* Ba2SrCa (space group Cm, No. 8), Zr-for-Ca substitution, sublattice concentration 1/9: r²SCAN (remark: doubtful: it includes the strain energy of another functional's geometry) ΔE_sub 2.6 eV
* wurtz-kesterite Li2ZnGeSe4, S-for-Se substitution (site 3 of 4), sublattice concentration 1/16: r2SCAN+rVV10 ΔE_sub -0.4 eV